Calculated properties

formula  space group  theory  result
Sn3S2Se  Immm  DFT-PBEsol  cell volume (Z = 2) 294.8 Å³; volume per atom 24.57 Å³
ErCu4Zn  F-43m  DFT (r2SCAN)  conventional cell volume 344.8 Å³; number of atoms in the cell 24
MnTcO3  R-3  r2SCAN+U  cell volume (hexagonal axes) 669.6 Å³; number of atoms in the cell 60
Hf2TiSe6  C2/m  rev-vdW-DF2  volume of the unit cell (18 atoms) 441.0 Å³
FePt6Cu  Fm-3m  DFT (r2SCAN)  unit cell volume 465.3 Å³; number of formula units Z 4
Hf2Ru  I4/mmm  DFT-PBEsol  cell volume 107.9 Å³; number of atoms in the cell 6; volume per atom 17.98 Å³
CdHg3Zn2Se6  Cm  DFT (r2SCAN)  unit-cell volume 649.4 Å³; number of atoms in the cell 24
BaPb  Cmcm  DFT (r2SCAN)  unit cell volume 334.0 Å³; number of formula units Z 4
1:2 ordered perovskite barium calcium tantalate  -  DFT (r2SCAN)  volume of the conventional unit cell 220.7 Å³; number of formula units Z 1
CoAgCu2  P3m1  EAM (force field)  cell volume 53.11 Å³; number of formula units Z 1; volume per atom 13.28 Å³
TaWAl2  Pm  hybrid DFT (HSE06)  volume of the unit cell (Z = 1) 63.34 Å³
VRu3  Pm-3m  r2SCAN+SOC  cell volume 53.82 Å³; number of formula units Z 1
Li2GeSiS4  Fmm2  DFT (r2SCAN)  unit cell volume 647.8 Å³; number of formula units Z 4; volume per atom 20.25 Å³
TeO2  C2  rev-vdW-DF2  unit-cell volume 181.4 Å³; number of formula units Z 4
PtS  P42/mmc  SCAN  unit-cell volume (Z = 2) 72.62 Å³
Dy3IrPt2Sn3  P-62m  DFT (r2SCAN)  unit-cell volume (Z = 1) 192.0 Å³; volume per atom 21.33 Å³